DFT results

MgV4O10 (P-1, no. 2); r2SCAN+U; magnetisation μ0M: 0.13 T